Computed values

Formula; Space group; Theory; Remark; Result
tetragonal ordered Ga0.5Al0.5Sb; P-4m2; r2SCAN + spin-orbit coupling; The undoped crystal's own electrons and holes change the coefficient by 10 μV/K or more up to 10¹⁸ per cm³ at 600 K and up to 10¹⁹ at 900 K, and the second set's often at heavier doping and lower temperature too. Those values hang on the gap, and on giving electrons and holes the same relaxation time. r2SCAN usually makes a gap too narrow. HSE06 gives these bands a gap of 0.86 eV; "intrinsic Seebeck coefficient at 300 K with DOS scattering -774 uV/K; intrinsic Seebeck coefficient at 600 K with DOS scattering -418 uV/K; intrinsic Seebeck coefficient at 900 K with DOS scattering -284 uV/K"
orthorhombic Sb3AsS6; Pmc2_1; HSE06 + spin-orbit coupling; -; intrinsic Seebeck coefficient at 900 K with DOS scattering -777 uV/K
Y4N2SeS2; C2/m; r2SCAN + spin-orbit coupling; -; intrinsic Seebeck coefficient at 900 K with DOS scattering 306 uV/K
monoclinic barium bismuthate; C2/m; r2SCAN + spin-orbit coupling; The undoped crystal's own electrons and holes change the coefficient by 10 μV/K or more up to 10¹⁸ per cm³ at 300 K, up to 10²⁰ at 600 K and up to 10²⁰ at 900 K, and the second set's often at heavier doping and lower temperature too. Those values, of which some even have their sign reversed, hang on the gap, and on giving electrons and holes the same relaxation time. r2SCAN usually makes a gap too narrow. HSE06 gives these bands a gap of 0.59 eV; "intrinsic Seebeck coefficient at 300 K with DOS scattering -364 uV/K; intrinsic Seebeck coefficient at 600 K with DOS scattering -204 uV/K; intrinsic Seebeck coefficient at 900 K with DOS scattering -150 uV/K"
cubic Bi2Pt3Se2; I2_13; r2SCAN + spin-orbit coupling; The undoped crystal's own electrons and holes change the coefficient by 10 μV/K or more up to 10²¹ per cm³ at 300 K, up to 10²¹ at 600 K and up to 10²¹ at 900 K, and the second set's often at heavier doping and lower temperature too. Those values, of which some even have their sign reversed, hang on the overlap, and on giving electrons and holes the same relaxation time. r2SCAN can close a real gap. HSE06 gives these bands no gap; "intrinsic Seebeck coefficient at 300 K with DOS scattering 0 uV/K; intrinsic Seebeck coefficient at 600 K with DOS scattering -4 uV/K; intrinsic Seebeck coefficient at 900 K with DOS scattering -11 uV/K"
Hf2Ni2AlSb; I-42d; HSE06 + spin-orbit coupling; -; "intrinsic Seebeck coefficient at 300 K with DOS scattering -877 uV/K; intrinsic Seebeck coefficient at 600 K with DOS scattering -487 uV/K; intrinsic Seebeck coefficient at 900 K with DOS scattering -359 uV/K"
monoclinic dithallium tritelluride (Tl2Te3); C2/c; r2SCAN + spin-orbit coupling; The undoped crystal's own electrons and holes change the coefficient by 10 μV/K or more up to 10¹⁸ per cm³ at 600 K and up to 10¹⁹ at 900 K, and the second set's often at heavier doping and lower temperature too. Those values, of which some even have their sign reversed, hang on the gap, and on giving electrons and holes the same relaxation time. r2SCAN usually makes a gap too narrow. HSE06 gives these bands a gap of 0.68 eV; "intrinsic Seebeck coefficient at 300 K with DOS scattering -691 uV/K; intrinsic Seebeck coefficient at 600 K with DOS scattering -410 uV/K; intrinsic Seebeck coefficient at 900 K with DOS scattering -290 uV/K"
vacancy-ordered double perovskite Rb2PdBr6; Fm-3m; r2SCAN + spin-orbit coupling; The undoped crystal's own electrons and holes change the coefficient by 10 μV/K or more up to 10¹⁹ per cm³ at 600 K and up to 10²⁰ at 900 K, and the second set's often at heavier doping and lower temperature too. Those values, of which some even have their sign reversed, hang on the gap, and on giving electrons and holes the same relaxation time. r2SCAN usually makes a gap too narrow. HSE06 gives these bands a gap of 1.22 eV; "intrinsic Seebeck coefficient at 300 K with DOS scattering -833 uV/K; intrinsic Seebeck coefficient at 600 K with DOS scattering -454 uV/K; intrinsic Seebeck coefficient at 900 K with DOS scattering -316 uV/K"